First-principles data

amorphous Ta2O5, interstitial Zn, mean over sites / HSE06 (remark: this method failed its lab check; a learned potential made the glass; only 3 of 6 sites gave a value) / effective electron–electron correlation energy U (charge state +1): -0.83 eV
amorphous LaAlO3, electrons trapped by the film itself, arithmetic mean over sites / HSE06 (remark: this method failed its lab check; a learned potential made the glass) / effective electron–electron correlation energy U (charge state -1): 0.28 eV
amorphous Si2N2O, Re on Si's site, mean over sites / HSE06 (remark: this method failed its lab check in oxides; a learned potential made the glass; only 3 of 6 sites gave a value) / effective electron–electron correlation energy U (charge state +1): 1.51 eV